{"formula": "ZrGe2O6", "sg": "P-31m", "case": "carriers: electrons", "xc": "full matrix elements in PBEsol, on HSE06's bands", "electron mobility from full matrix elements [cm²/(V s)]": 35}
{"formula": "γ-CuI", "sg": "F-43m", "xc": "full matrix elements in PBEsol, on HSE06's bands", "electron mobility from full matrix elements [cm²/(V s)]": 520, "hole mobility from full matrix elements [cm²/(V s)]": 110}